First-principles data

Task: estimate the an independent-particle absorption spectrum (r²SCAN, shifted to HSE06's gap) result for rhombohedral O₄SnZn₂ (R3̄, rhombohedral).
Answer: calculated height of the onset of absorption above the band gap 0.36 eV and birefringence at 589 nm 0.024